At the r2SCAN meta-GGA level, Ru2Ni (C2/c, monoclinic) (remark: doubtful) shows a Drude plasma energy (mean over directions) of 3.905 eV.
According to r2SCAN+rVV10, RbNbOCl4 (C2, monoclinic) has a mean Bader basin volume (Rb) of 26.0 Å³, a mean Bader basin volume (Nb) of 10.5 Å³, a mean Bader basin volume (O) of 15.2 Å³ and a mean Bader basin volume (Cl) of 30.0 Å³.
According to r2SCAN meta-GGA, MgPd7Si2 (I4/mmm, tetragonal) has a plasma frequency of 4.21 eV, a rms Fermi velocity of 6.71 ×10⁵ m/s, a resistivity times mean free path of 19.5 ×10⁻¹⁶ Ω m², a lowest plasma frequency of 4.19 eV, a highest plasma frequency of 4.26 eV and a resistivity times mean free path along best axis of 18.1 ×10⁻¹⁶ Ω m².
According to r2SCAN with spin–orbit coupling, hole carriers in Sc2O2S (P63/mmc, hexagonal) has a Seebeck coefficient at 600 K (doping 1e+18 per cm³) of 677 μV/K, a Seebeck coefficient at 600 K (doping 1e+19 per cm³) of 479 μV/K, a Seebeck coefficient at 600 K (doping 1e+20 per cm³) of 285 μV/K and a Seebeck coefficient at 600 K (doping 1e+21 per cm³) of 108 μV/K.
According to r2SCAN meta-GGA, GdZrAu2Ga2 (P-6m2, hexagonal) has a states at the Fermi level per eV per atom of its element (Gd 5d) of 0.85, a states at the Fermi level per eV per atom of its element (Gd 4f) of 0.020, a states at the Fermi level per eV per atom of its element (Zr 4d) of 0.87, a states at the Fermi level per eV per atom of its element (Au 5d) of 0.077, a states at the Fermi level per eV per atom of its element (Ga 4s) of 0.014 and a states at the Fermi level per eV per atom of its element (Ga 4p) of 0.17.
At the r2SCAN with HSE06 band edges level, interstitial As in Na3AsS3 (P213) shows a transition level above valence band (+1/0) of 1.60 eV, a transition level below conduction band (+1/0) of 1.83 eV, a transition level above valence band (0/-1) of 2.36 eV and a transition level below conduction band (0/-1) of 1.07 eV.
At the HSE06 hybrid DFT level, O-site N in SrTe3O8 (P42/m, tetragonal) (4j, frac. coords. 0.32 0.95 0) shows a transition level above valence band (+3/+1) of 1.24 eV, a transition level below conduction band (+3/+1) of 2.48 eV, a transition level above valence band (+1/0) of 1.33 eV, a transition level below conduction band (+1/0) of 2.40 eV, a transition level above valence band (0/-1) of 1.35 eV and a transition level below conduction band (0/-1) of 2.38 eV.
According to r2SCAN+rVV10, MnPS3 (C2/m, monoclinic) (temp. 300 K) has a median speed (heat carriers along the worst direction) of 2.1 km/s and a median lifetime (heat carriers along the worst direction) of 57 ps.
According to r2SCAN meta-GGA, MgCoRhGa (F-43m, cubic) has a mean spins with what they induce (Co) of 0.93 μB.
At the r2SCAN+rVV10 with HSE06 band edges level, P63/m Sr3GaN3(0001) on R-3m YOF(0001) shows a valence offset (film less substrate) of 3.29 eV and a conduction offset (film less substrate) of -1.95 eV.
According to HSE06+D3, a sheet of InSbSe (Cm) (2 layers) (remark: doubtful) has a surface electron affinity of 3.6 eV.
According to r2SCAN with spin–orbit coupling, electrons in Sn2GeF6 (P-1) has a highest power factor over relaxation time (300 K) of 7.3 ×10¹⁰ W/(m K² s), a highest power factor over relaxation time (600 K) of 19 ×10¹⁰ W/(m K² s) and a highest power factor over relaxation time (900 K) of 26 ×10¹⁰ W/(m K² s).
At the r2SCAN+rVV10, for the best-conducting or the mean polarisation level, Cu2Ge3As2Te2 (Pc, monoclinic) (wavelength: 1064, thickness: 10) (remark: above a zero of ε1 at 1.50 eV that is too damped to count) shows an energy of the lowest plasmon for the best-conducting or the mean polarisation of 16.48 eV.
According to r2SCAN meta-GGA, Ba3BiPu2O9 (P-3m1, trigonal) has an electron mass (in the ab plane) of 18 m_e.
At the r2SCAN+rVV10 level, the (01-1) surface of Sb8Se9S3 (P-1) (ending in 2 Se over 2 Se) shows an outer atoms move out from slab middle (Se) of -0.18 Å.
According to r2SCAN+rVV10, Ni3Ge(111) [Pm-3m]/tungsten diselenide (0001) [P63/mmc] (remark: this method failed a lab check: work of separation) has a work of separation of 0.761 J/m².